DFT results

Calculations on Sn2Pt2S7Te in Cm (+3.6% shear strain between [001] and [010]) with PET-MAD-S 1.6 (machine-learned potential) yield a wavenumber of the lowest-lying optical phonon at the Brillouin zone centre (negative if imaginary) of 70.07 cm⁻¹.

With DFT (PBEsol), we obtain for Sb3Te2 in R-3m a wavenumber of the lowest-lying optical phonon at the Brillouin zone centre (negative if imaginary) of 49.93 cm⁻¹.

Calculations on PdAg5 in Cmmm (+2.4% biaxial strain in the (100) plane) with HSE06 hybrid DFT yield a wavenumber of the lowest-lying optical phonon at the Brillouin zone centre (negative if imaginary) of 77.98 cm⁻¹.

Calculations on Sr2SiO4 in #11 with rigid-ion Morse (force field) yield a wavenumber of the lowest-lying optical phonon at the Brillouin zone centre (negative if imaginary) of 43.71 cm⁻¹.

With r2SCAN meta-GGA, we obtain for MgLaMn2Al in #119 (remark: doubtful: it relaxed to a cell whose proportions differ from the given one's by over 8%) a wavenumber of the lowest-lying optical phonon at the Brillouin zone centre (negative if imaginary) of 108.1 cm⁻¹.

Calculations on WCo2Cu in #139 with HISS (remark: doubtful: a missing or small moment may come from starting with too little spin, or none) yield a wavenumber of the lowest-lying optical phonon at the Brillouin zone centre (negative if imaginary) of 148.7 cm⁻¹.

Calculations on GeSiCSn in #9 (under 5 GPa) with DFT (PBEsol) yield a wavenumber of the lowest-lying optical phonon at the Brillouin zone centre (negative if imaginary) of 88.34 cm⁻¹.

With rVV10, we obtain for ClF5 in #36 a wavenumber of the lowest-lying optical phonon at the Brillouin zone centre (negative if imaginary) of -31.40 cm⁻¹.

With DFT (PBEsol), we obtain for SrLa2SnO6 in #146 (under 4 GPa) a wavenumber of the lowest-lying optical phonon at the Brillouin zone centre (negative if imaginary) of 106.5 cm⁻¹, a direction-averaged optical dielectric constant of 4.436, an orientationally averaged refractive index in the long-wavelength limit of 2.106 and a Δn (ne − no) of -0.075.

With PET-OMat-S (machine-learned potential), we obtain for FeRh4AuGa2 in #123 (remark: doubtful: it relaxed to a cell whose proportions differ from the given one's by over 8%) a wavenumber of the lowest-lying optical phonon at the Brillouin zone centre (negative if imaginary) of 72.84 cm⁻¹.

Calculations on BaZnGa in P-6m2 with SevenNet-l3i5 (machine-learned potential) yield a wavenumber of the lowest-lying optical phonon at the Brillouin zone centre (negative if imaginary) of 69.17 cm⁻¹.

With r2SCAN meta-GGA, we obtain for ZnAu2GeS2Se2 in #5 a wavenumber of the lowest-lying optical phonon at the Brillouin zone centre (negative if imaginary) of 47.68 cm⁻¹.

Calculations on SrBi2In2O7 in #155 with r2SCAN meta-GGA yield a wavenumber of the lowest-lying optical phonon at the Brillouin zone centre (negative if imaginary) of -80.20 cm⁻¹, a direction-averaged optical dielectric constant of 3.683, an orientationally averaged refractive index in the long-wavelength limit of 1.919 and a Δn (ne − no) of -0.157.

With r2SCAN meta-GGA, we obtain for TiTaGe in #139 a wavenumber of the lowest-lying optical phonon at the Brillouin zone centre (negative if imaginary) of 121.0 cm⁻¹.

Calculations on CaGeO3 in #221 (in the CaSiO3 lattice) with DFT (PBEsol) yield a wavenumber of the lowest-lying optical phonon at the Brillouin zone centre (negative if imaginary) of 212.5 cm⁻¹, a direction-averaged optical dielectric constant of 3.988, an orientationally averaged refractive index in the long-wavelength limit of 1.997 and a Δn (ne − no) of 0.000.

With DFT (PBEsol), we obtain for Cu3AuSn2 in P-3m1 a wavenumber of the lowest-lying optical phonon at the Brillouin zone centre (negative if imaginary) of 30.13 cm⁻¹.

Calculations on TiRh5 in #65 (uniaxially strained by +1% along [001]) with PET-MAD-S 1.6 (machine-learned potential) yield a wavenumber of the lowest-lying optical phonon at the Brillouin zone centre (negative if imaginary) of 128.0 cm⁻¹.

With r2SCAN+rVV10, we obtain for Cd3GeI8 in #166 (+1% (0001) biaxial strain) a wavenumber of the lowest-lying optical phonon at the Brillouin zone centre (negative if imaginary) of 37.28 cm⁻¹.

With r2SCAN meta-GGA, we obtain for Cd3S2Se in #44 a wavenumber of the lowest-lying optical phonon at the Brillouin zone centre (negative if imaginary) of 45.31 cm⁻¹, an isotropic average of the lattice thermal conductivity tensor at 300 K of 9.279 W/m-K and a κl,avg (300 K, no isotope scattering) of 9.563 W/m-K.

With HSE12, we obtain for MnNi3Ga2 in #164 (remark: doubtful) a wavenumber of the lowest-lying optical phonon at the Brillouin zone centre (negative if imaginary) of 100.5 cm⁻¹.

Calculations on Zr4CN3 in Pmmm with PET-OMat-S (machine-learned potential) yield a wavenumber of the lowest-lying optical phonon at the Brillouin zone centre (negative if imaginary) of 130.5 cm⁻¹.

With PET-OMat-S (machine-learned potential), we obtain for ZrNi2Zn3 in #191 a wavenumber of the lowest-lying optical phonon at the Brillouin zone centre (negative if imaginary) of 43.58 cm⁻¹.

With DFT (PBEsol), we obtain for Hg5Zn2S7 in #119 a wavenumber of the lowest-lying optical phonon at the Brillouin zone centre (negative if imaginary) of 20.42 cm⁻¹, an isotropic average of the lattice thermal conductivity tensor at 300 K of 1.472 W/m-K, a κL (⊥ c, 300 K) of 1.750 W/m-K and a κl,avg (300 K, no isotope scattering) of 1.487 W/m-K.

Calculations on ZB GaAs (uniaxially strained by +1.2% along [111]) with PET-OMat-S+D3(BJ) (machine-learned potential) yield a wavenumber of the lowest-lying optical phonon at the Brillouin zone centre (negative if imaginary) of 258.9 cm⁻¹.

With SevenNet-0 (machine-learned potential), we obtain for InGeBi in #8 (remark: doubtful: it relaxed to a cell whose proportions differ from the given one's by over 8%) a wavenumber of the lowest-lying optical phonon at the Brillouin zone centre (negative if imaginary) of 45.31 cm⁻¹.

With DFT (PBEsol), we obtain for Sc2TeSeH2 in P-6m2 a wavenumber of the lowest-lying optical phonon at the Brillouin zone centre (negative if imaginary) of 127.8 cm⁻¹.

Calculations on ordered Mg0.75Cd0.25O in #65 (under 10 GPa) with DFT (PBEsol) yield a wavenumber of the lowest-lying optical phonon at the Brillouin zone centre (negative if imaginary) of 159.8 cm⁻¹, an isotropic average of the lattice thermal conductivity tensor at 300 K of 13.97 W/m-K and a κl,avg (300 K, no isotope scattering) of 14.58 W/m-K.

Calculations on In7P3As4 in #160 with PET-OMAD-S (machine-learned potential) yield a wavenumber of the lowest-lying optical phonon at the Brillouin zone centre (negative if imaginary) of 25.48 cm⁻¹, an isotropic average of the lattice thermal conductivity tensor at 300 K of 16.85 W/m-K, a κL (⊥ c, 300 K) of 17.64 W/m-K, a c-axis κ_lat at 300 K of 15.27 W/m-K and a κl,avg (300 K, no isotope scattering) of 16.89 W/m-K.

Calculations on RbInO2 in #166 with SevenNet-0 (machine-learned potential) yield a wavenumber of the lowest-lying optical phonon at the Brillouin zone centre (negative if imaginary) of 72.64 cm⁻¹.

Calculations on Ba3Ti2O7 in Fmm2 with DFT (PBEsol) yield a wavenumber of the lowest-lying optical phonon at the Brillouin zone centre (negative if imaginary) of 76.46 cm⁻¹, a direction-averaged optical dielectric constant of 5.500 and an orientationally averaged refractive index in the long-wavelength limit of 2.345.

Calculations on SnSi6C in #6 (-2.25% (100) biaxial strain) with PET-OMat-S (machine-learned potential) yield a wavenumber of the lowest-lying optical phonon at the Brillouin zone centre (negative if imaginary) of 62.04 cm⁻¹.

With DFT (PBEsol), we obtain for Sc3Pd2Al3Si in #189 a wavenumber of the lowest-lying optical phonon at the Brillouin zone centre (negative if imaginary) of 108.9 cm⁻¹.